Simulation summary

[DFT (PBEsol)] rhombohedral NiMnCuGeO6 (space group R3, rhombohedral) (remark: not the ground state; doubtful): volume of the unit cell (hexagonal axes) = 284.3 Å³, number of formula units Z = 3, volume per atom = 9.477 Å³